Computed values

tetragonal SrPtGe (I4_1md, No. 109) by DFT (r2SCAN) => (ρλ)_max (worst transport axis) 60.7 ×10⁻¹⁶ Ω m²